Simulation summary

Ru2B3 in R-3m by DFT-r2SCAN => TDDFT absorption depth at 30.4 nm 23.4 nm, TDDFT absorption depth at 58.4 nm 5.1 nm, reflectivity at 30.4 nm (TDDFT) 1.37 %, reflectivity at 58.4 nm (TDDFT) 34.0 %
rock-salt SrS by DFT-r2SCAN => TDDFT absorption depth at 30.4 nm 41.7 nm, TDDFT absorption depth at 58.4 nm 14.2 nm, reflectivity at 30.4 nm (TDDFT) 0.92 %, reflectivity at 58.4 nm (TDDFT) 2.8 %